DFT results

[r2SCAN] Ca₂Ge₃O₈ (space group No. 12), hole trapped by its own lattice distortion: trapping energy = 0.81 eV, E_t − E_v = 2.05 eV, lattice distortion energy = 1.24 eV, hopping energy barrier E_hop = 0.37 eV
[r2SCAN shifted to the HSE06 gap] hexagonal neodymium hydroxide (remark: 4f levels left out): photon energy hν at the 1 per micron onset of direct absorption = 5.47 eV, theoretical E_onset − E_g = 0.06 eV, photon energy hν at the 10 per micron onset of direct absorption = 6.53 eV, α_direct at λ = 589 nm = 0.00 per μm, ideal solar conversion efficiency of a 0.5 micron thick PV cell without phonon-assisted absorption = 0.0 %
[r2SCAN+rVV10] AgCuS (space group Cmcm): formation energy per atom = -0.2 eV per atom
[r2SCAN] AgS2O7 (space group P-1): Θ_CW = -224 K
[HSE06] Li₂PtBr₆ (space group No. 162): theoretical energy gap = 2.7 eV
[HSE06] Na₃SiSe₄ (space group No. 14), As_Se center, site 4e at 0.48 0.15 0.22: (+/0) thermodynamic transition level above the valence band edge = 0.61 eV, donor ionization energy (+/0) = 2.12 eV, acceptor ionization energy (0/-) = 1.57 eV, (0/-) thermodynamic transition level below the conduction band edge = 1.17 eV
[r2SCAN+U] HgCrMoF₆ (space group No. 163): V_zz at the Cr nucleus = 1.13 ×10²¹ V/m², quadrupole asymmetry parameter for chromium = 0.00, absolute value of the nuclear quadrupole coupling constant of chromium = 4.10 MHz, highest nuclear quadrupole resonance frequency of chromium = 2.05 MHz, V_zz at the Mo nucleus = 4.48 ×10²¹ V/m², quadrupole asymmetry parameter for molybdenum = 0.00
[r2SCAN with HSE06 band edges] crystalline AgW deposited on a-Al₂O₃, with 2 O/nm² at the interface (remark: a learned potential made the glass; doubtful): p-type SBH = 3.93 eV
[r2SCAN+rVV10] Tl₈SnO₆ (space group No. 148): volume per atom = 20 Å3/atom
[r2SCAN] Mg₂CuAg₅ (space group No. 55): CIELAB lightness L* = 92, CIELAB red-green coordinate a* = 7, CIE 1976 b* coordinate = 25, CIELAB chroma C* = 26
[r2SCAN + SOC] Cd₂ZnTe₃ (space group No. 9): largest principal value of the undoped σ/τ tensor at 600 K = 6.3e-05 ×10¹⁸ per Ω m s, largest principal value of the undoped σ/τ tensor at 900 K = 0.0043 ×10¹⁸ per Ω m s, undoped conductivity-to-relaxation-time ratio in the second most conductive principal direction at 600 K = 6.3e-05 ×10¹⁸ per Ω m s, undoped conductivity-to-relaxation-time ratio in the second most conductive principal direction at 900 K = 0.0043 ×10¹⁸ per Ω m s, undoped electrical conductivity normalised by relaxation time τ (third principal axis, 600 K) = 6.3e-05 ×10¹⁸ per Ω m s, undoped electrical conductivity normalised by relaxation time τ (third principal axis, 900 K) = 0.0043 ×10¹⁸ per Ω m s
[PBEsol] Ag₄Al₃ (space group No. 107), -1.2% biaxial strain in the (001) plane: E(ε) − E(0) = 2.054 meV/atom, mean in-plane stress σ_∥ (positive = tensile) = -1.831 GPa